When La$_{3}$SbS$_{3}$ (space group Cc, no. 9) is calculated with r²SCAN, the net moment is 0.00 μB per atom.
We ran revTPSS on CaZn$_{2}$P$_{2}$ (space group P$\bar{3}$m1, no. 164) and found that its hole mass (harmonic mean over directions) is 0.227 m_e.